When Zr4TiN5 in I4/m, #87 is calculated with DFT-r2SCAN, the cell volume V is 232.2 Å³, the number of formula units Z is 2 and the volume per atom is 11.61 Å³. When ZrFeRhTl in F-43m, #216 is calculated with MACE-MPA-0 (machine-learned potential), the cell volume V (Z = 4) is 273.3 Å³. When Cs2KNaSe2 in Ibam, #72 is calculated with r2SCAN+rVV10, the cell volume V is 859.2 Å³ and the number of atoms in the cell is 24. When YScTl2Te4 in P2/m is calculated with MS1, the cell volume V (Z = 1) is 267.8 Å³ and the volume per atom is 33.48 Å³. We ran r2SCAN+rVV10 on Ba2LuO3Cl in P4/nmm and found that its cell volume V (14 atoms) is 273.9 Å³. When Cd2SnSSe2 in P-3m1, #164 is calculated with AM05, the cell volume V is 137.2 Å³, the number of formula units Z is 1 and the volume per atom is 22.87 Å³. We ran r2SCAN+rVV10 on C5H7NO5S in P2_1/c, #14 and found that its cell volume V is 738.7 Å³, its number of formula units Z is 4 and its volume per atom is 9.720 Å³. When B2 CoFe in Pm-3m, #221 is calculated with DFT-PBEsol, the cell volume V is 21.95 Å³, the number of formula units Z is 1 and the volume per atom is 10.97 Å³.